Simulation summary

compound	theory	remark	phonon contribution to the thermal conductivity at 300 K [W/m-K]
amorphous Fe62B26Si12	r2SCAN	a learned potential made the glass; this method failed its lab check	0.84
amorphous cobalt-silicon-boron (80 at.% Co, 10 at.% Si and 10 at.% B)	r2SCAN	a learned potential made the glass; some cells are partly ordered; this method failed its lab check	0.94